Calculated properties

Within DFT (r2SCAN), Sc2BC2 [I4/mmm, tetragonal] is found to have an intrinsic resistivity at 300 K of 20.0 μΩ-cm.
rocksalt ScSe was studied in DFT (r2SCAN), where its intrinsic resistivity at 300 K equals 65.0 μΩ-cm.